Computed values

Compound, Symmetry, Theory, Bulk modulus [GPa]
Hf2FePtBi2, #122, r2SCAN meta-GGA, 135
half-Heusler TaCoSn, F-43m, PET-OMat-S (machine-learned potential), 166
Nb6C3N, #146, r2SCAN meta-GGA, 272
Sb5Se8, #216, r2SCAN+rVV10, 32
Cu3ZnAl2, #74, r2SCAN meta-GGA, 138
LaY2ScP4, P2/m, r2SCAN meta-GGA, 87
Gd3AlO6, #36, r2SCAN+rVV10, 152
Sc2HfZn6, P6/mmm, MACE-MPA-0 (machine-learned potential), 83
RbMg4P3, #123, PET-OMat-S (machine-learned potential), 32
La3Au3Bi4, #220, r2SCAN+rVV10, 74
Zr2VB4, #71, DFT (PBEsol), 206
MnFe2IrB2, #109, r2SCAN meta-GGA, 227
FeCoSb4, #10, r2SCAN meta-GGA, 90
BeSb2, #15, r2SCAN+rVV10, 57
Ni2PdPtGe2, #99, r2SCAN meta-GGA, 191
La3Ru2Pd, #123, r2SCAN meta-GGA, 87
BaZnMnTe3, Cmcm, r2SCAN+rVV10, 37
Y2Ir2Cu, #71, DFT (PBEsol), 137
ScHf3C2S2, P3m1, DFT (PBEsol), 173
CrNi5, #65, MACE-MPA-0 (machine-learned potential), 208
MgV4Os5, #123, r2SCAN meta-GGA, 246
Ta5Mn4P4, I4/m, r2SCAN meta-GGA, 206
Ti3NbIr2, #47, r2SCAN meta-GGA, 201
Hf2VB2, #127, r2SCAN meta-GGA, 186
ZrTe2S, #11, r2SCAN+rVV10, 26
Na2PdH4, Cmce, r2SCAN+rVV10, 33
La4Ni2N, #12, r2SCAN meta-GGA, 52
Sn5TeSe4, I4, r2SCAN+rVV10, 39
V2W2Mo3, #12, r2SCAN meta-GGA, 266
Sc6Mg5Ga, #65, r2SCAN meta-GGA, 56
CaMg5Cu2, #71, r2SCAN meta-GGA, 44
half-Heusler TiNiGe, F-43m, r2SCAN meta-GGA, 160